DFT results

Crystal & Symmetry & Theory & Result \\
\hline
HfZr$_{2}$Ni$_{4}$Ge$_{4}$ & Immm & HSE06 hybrid DFT & unit cell volume (22 atoms) 326.4 Å³; volume per atom 14.84 Å³ \\
RbMg4P2Bi & P4/mmm & r2SCAN meta-GGA & unit cell volume 219.2 Å³; number of formula units Z 1 \\
FeNi$_{7}$ & P-6m2 & r2SCAN meta-GGA & unit cell volume 85.54 Å³; number of atoms in the cell 8; volume per atom 10.69 Å³ \\
NbCoSi & Pnma & r2SCAN meta-GGA & unit cell volume 158.2 Å³; number of formula units Z 4; volume per atom 13.18 Å³ \\
BaSr$_{2}$Sn$_{3}$O$_{9}$ & P-3m1 & MACE-MPA-0 (machine-learned potential) & unit cell volume (Z = 1) 212.1 Å³ \\
TlSe-type thallium indium disulfide & I4/mcm & r2SCANh & unit cell volume (Z = 4) 417.0 Å³; volume per atom 26.06 Å³ \\
ZrTe5 & Cmcm & r2SCAN+D3(BJ) & unit cell volume 809.9 Å³; number of formula units Z 4 \\
Pb$_{5}$C$_{4}$Ge & R3m & DFT-LDA & unit cell volume (hexagonal axes) 576.8 Å³; number of formula units Z 3 \\
YRuGa$_{5}$ & P4/mmm & vdW-DF-C09 & unit cell volume (7 atoms) 126.1 Å³; volume per atom 18.02 Å³ \\
KScTe$_{4}$ & P4/nbm & HSE06 hybrid DFT & unit cell volume 387.8 Å³; number of atoms in the cell 12; volume per atom 32.31 Å³ \\
C$_{3}$H$_{3}$NOS$_{2}$ & P2$_{1}$/c & r2SCAN+rVV10 & unit cell volume 512.0 Å³; number of atoms in the cell 40; volume per atom 12.80 Å³ \\
ScZrNi & Cm & r2SCAN meta-GGA & unit cell volume (Z = 4) 228.5 Å³; volume per atom 19.04 Å³ \\
Ca$_{2}$RuGa & R3m & DFT (PBEsol) & unit cell volume (hexagonal axes) 327.8 Å³; number of formula units Z 3 \\
HfZr$_{2}$N & C222$_{1}$ & r2SCAN meta-GGA & unit cell volume (Z = 4) 287.8 Å³; volume per atom 17.99 Å³ \\
TiIn3 & I4/mmm & DFT (PBEsol) & unit cell volume (Z = 2) 164.1 Å³; volume per atom 20.52 Å³ \\
Y$_{6}$ZnInC$_{2}$ & P4/mmm & DFT (PBEsol) & unit cell volume 227.6 Å³; number of formula units Z 1 \\